Calculated properties

SrLaRh5As2 (space group P4/mmm) | r2SCAN | cell volume (9 atoms) 166.3 Å³
ordered Li2Hf0.5Zr0.5O3 (space group C2) | PBE | cell volume 246.2 Å³ | number of atoms in the cell 24 | volume per atom 10.26 Å³
Li2Zn (space group Cmcm) | PBEsol | cell volume (Z = 4) 181.2 Å³
Se3MoO12 (space group P4) | r2SCAN | cell volume 211.4 Å³ | number of atoms in the cell 16 | volume per atom 13.21 Å³